crystal & space group & method & result \\
\hline
rhombohedral HfP₂Y & No. 166 & DFT (r2SCAN) & elastic constant C11 218 GPa; elastic constant C12 57.3 GPa; elastic constant C13 80.3 GPa; elastic constant C33 198 GPa; elastic constant C44 101 GPa; elastic constant C14 31.4 GPa \\
monoclinic CuITe₂ & No. 14 & r2SCAN+rVV10 & electron effective mass m* 1.00 m_e \\